hexagonal mercuric oxide / HSE06 with spin-orbit coupling / Eg^dir − Eg (HSE06+SOC): 0.23 eV / ΔE_valley (VBM, HSE06): 64 meV / Rashba contribution to the spin texture at the conduction band edge (HSE06): 0.00 %